Computed values

At the DFT (PBE) level, Li5Sn2 [R-3m] shows a cell volume (hexagonal axes, 21 atoms) of 380.0 Å³.
According to AM05+SOC, tetragonal MoPtAl2 [#123] has a cell volume V (4 atoms) of 57.56 Å³ and a volume per atom of 14.39 Å³.
At the r²SCAN+rVV10 level, monoclinic CrVO(PO4) [#15] shows a volume of the conventional unit cell of 346.9 Å³ and a number of atoms in the cell of 32.
At the PBE+U level, tetragonal EuCo10Si2 [#129] shows a cell volume of 319.5 Å³ and a number of formula units Z of 2.
At the DFT (LDA) level, hexagonal B2NSb [#187] shows a volume of the conventional unit cell of 58.02 Å³ and a number of formula units Z of 1.
According to DFT (r2SCAN), cubic TlPb3S4 [#225] has a unit-cell volume of 1687 Å³ and a number of atoms in the cell of 64.
According to DFT (r2SCAN), Ge7S2SeTe4 [R3m] has a unit cell volume (hexagonal axes) of 1058 Å³ and a number of atoms in the cell of 42.
According to r²SCAN+rVV10, tetragonal La2AsS [#123] has a unit cell volume (Z = 1) of 109.5 Å³ and a volume per atom of 27.37 Å³.
At the DFT (r2SCAN) level, Cd3Zn2Se2S2Te [Imm2] shows a volume of the conventional unit cell (20 atoms) of 517.6 Å³.
At the DFT (PBEsol) level, tetragonal Y2ScInN4 [#119] shows a cell volume V of 212.5 Å³, a number of formula units Z of 2 and a volume per atom of 13.28 Å³.
According to DFT (PBEsol), orthorhombic BeZnCd2SeTe3 [#38] has a unit cell volume of 444.5 Å³ and a number of atoms in the cell of 16.
At the DFT (r2SCAN) level, trigonal KMgIrH6 [#149] shows a unit cell volume (Z = 1) of 113.8 Å³.
According to rev-vdW-DF2, 1T-titanium(IV) selenide [#164] has a conventional cell volume (Z = 1) of 64.19 Å³.
According to PET-OMat-S (machine-learned potential), monoclinic LaPt2Au [#12] (remark: doubtful) has a conventional cell volume of 158.0 Å³ and a number of formula units Z of 2.
According to PET-OMat-S (machine-learned potential), orthorhombic In4P2AsSb [#25] has a cell volume V of 236.8 Å³ and a number of atoms in the cell of 8.
At the DFT (r2SCAN) level, MnVTe3 [P-31c] shows a unit cell volume of 523.4 Å³ and a number of formula units Z of 4.
At the r²SCAN+U+rVV10 level, monoclinic ordered CrBr0.5Cl1.5 [#6] shows a cell volume of 142.7 Å³ and a number of atoms in the cell of 6.
At the r²SCAN+rVV10 level, triclinic Pd3SnO5 [#1] shows a unit-cell volume of 125.0 Å³, a number of formula units Z of 1 and a volume per atom of 13.89 Å³.
According to MACE-MPA-0 (machine-learned potential), monoclinic Cu2In2SSe3 [#5] has a unit cell volume of 391.9 Å³, a number of atoms in the cell of 16 and a volume per atom of 24.49 Å³.
According to hybrid DFT (HSE06), Ba2LuRuO6 [Fm-3m] has a volume of the conventional unit cell of 564.4 Å³ and a number of atoms in the cell of 40.
At the PET-MAD-S 1.6 (machine-learned potential) level, cubic CsPbF3 [Pm-3m] shows a unit-cell volume of 112.7 Å³ and a number of formula units Z of 1.
At the PBE+D3(BJ) level, trigonal AuScSSe [#156] shows a volume of the conventional unit cell (Z = 1) of 94.22 Å³.
According to HSE12s, Zr3Ta6BC2 [C2/m] has a volume of the unit cell of 395.1 Å³, a number of atoms in the cell of 24 and a volume per atom of 16.46 Å³.
According to SevenNet-l3i5+D3(BJ) (machine-learned potential), MgCdHg3S5 [R3m] has a volume of the conventional unit cell (hexagonal axes) of 753.3 Å³, a number of formula units Z of 3 and a volume per atom of 25.11 Å³.
At the DFT (PBEsol) level, Na4BaN2 [I41/amd] shows a unit-cell volume of 604.6 Å³, a number of atoms in the cell of 28 and a volume per atom of 21.59 Å³.
According to bond-order (force field), orthorhombic ordered Cd0.5Zn0.5Te [#31] has a unit cell volume (8 atoms) of 244.6 Å³.
According to DFT (LDA), rhombohedral Nb4C3N [#166] has a unit-cell volume (hexagonal axes) of 256.6 Å³ and a number of formula units Z of 3.
According to DFT (r2SCAN), tetragonal BaAg2P2 [#139] has a unit cell volume (10 atoms) of 213.4 Å³.
According to SevenNet-0 (machine-learned potential), tetragonal CrAu2Pd [#123] has a cell volume (Z = 1) of 66.33 Å³.
According to DFT (r2SCAN), ZrNiZn4 [Pmma] has a unit cell volume of 177.8 Å³, a number of formula units Z of 2 and a volume per atom of 14.82 Å³.
According to r²SCAN+rVV10, orthorhombic C3H2F3N [#19] has a unit cell volume (Z = 4) of 412.2 Å³.
According to r²SCAN+rVV10, rhombohedral Sb2TeS2 [#160] has a volume of the conventional unit cell (hexagonal axes, Z = 3) of 404.2 Å³.